At the r²SCAN level, orthorhombic La4Au3Zn4Si3 (Amm2, No. 38) shows a conventional cell volume (Z = 2) of 617.7 Å³ and a volume per atom of 22.06 Å³.
According to r²SCAN+rVV10, orthorhombic Hg3ZnS4 (Pmn21, No. 31) has a conventional cell volume of 381.4 Å³, a number of atoms in the cell of 16 and a volume per atom of 23.84 Å³.
According to PET-OMAD-S (machine-learned potential), Sc6PtAl2 (P-62m) has a conventional cell volume (Z = 1) of 188.8 Å³ and a volume per atom of 20.98 Å³.
At the r²SCAN+rVV10 level, Cs6SnO (C2/m) shows a conventional cell volume (Z = 4) of 1844 Å³ and a volume per atom of 57.62 Å³.
According to r²SCAN, monoclinic Ir2Cu2SO5 (Cm, No. 8) has a conventional cell volume of 250.6 Å³, a number of atoms in the cell of 20 and a volume per atom of 12.53 Å³.
According to r²SCAN, Sc36Co13In5 (C2/m) has a conventional cell volume (108 atoms) of 2168 Å³.
According to r²SCAN, tetragonal ThPa3Co4Sn4 (P-4m2, No. 115) has a conventional cell volume (12 atoms) of 260.6 Å³ and a volume per atom of 21.72 Å³.
At the GGA-PBEsol level, monoclinic La6As5Se (C2/m, No. 12) shows a conventional cell volume (Z = 2) of 679.7 Å³ and a volume per atom of 28.32 Å³.
At the BEEF-vdW level, AgMnZnAsTe4 (I-4) shows a conventional cell volume (16 atoms) of 531.6 Å³.
According to PET-MAD-S 1.6 (machine-learned potential), rhombohedral TiMo (R-3m, No. 166) (remark: doubtful: it relaxed to a cell whose proportions differ from the given one's by over 8%) has a conventional cell volume (hexagonal axes) of 97.79 Å³ and a number of atoms in the cell of 6.
At the optB88-vdW level, calcite-type VBO3 shows a conventional cell volume (hexagonal axes) of 270.3 Å³ and a number of formula units Z of 6.
According to GGA-PBEsol, cubic Ba2HfSnO6 (Fm-3m, No. 225) has a conventional cell volume of 566.8 Å³ and a number of formula units Z of 4.
At the GAM level, PbNb2O6 (Pmma) shows a conventional cell volume (Z = 2) of 265.1 Å³.
At the r²SCAN level, CaTa4C5 (R-3m) shows a conventional cell volume (hexagonal axes) of 357.6 Å³ and a number of formula units Z of 3.
According to GGA-PBE, tetragonal PtHg2 (P4/mmm, No. 123) has a conventional cell volume (Z = 1) of 69.36 Å³.
At the MACE-MPA-0 (machine-learned potential) level, tetragonal BaBe2Sb2 (I4/mmm, No. 139) shows a conventional cell volume (10 atoms) of 244.7 Å³ and a volume per atom of 24.47 Å³.